Simulation summary

zincblende SeZn in F-43m, cubic; r²SCAN (remark: signs depend on the cell's orientation); piezoelectric stress coefficient e14: 0.00 C/m2; vs experiment: piezoelectric coefficient e14 0.045 C/m² (cubic, magnitude only)
VRhSn in F-43m; r²SCAN (remark: signs depend on the cell's orientation); piezoelectric stress coefficient e14: -1.66 C/m2